Calculated properties

Q: What does GGA-PBEsol give for orthorhombic AgSbS2 (silver antimony disulfide) (Pmmm)?
A: The conventional cell volume is 94.91 Å³, the number of atoms in the cell is 4 and the volume per atom is 23.73 Å³.

Q: What does EAM (force field) give for tetragonal TiCu8 (I4/mmm)?
A: The conventional cell volume (Z = 2) is 223.9 Å³.

Task: estimate the r²SCAN result for tetragonal Cs3Hf2F11 (I4/mmm).
Answer: conventional cell volume (32 atoms) 709.1 Å³

Task: estimate the r2SCAN+rVV10 result for In2GeS (I-42d).
Answer: conventional cell volume (Z = 4) 438.4 Å³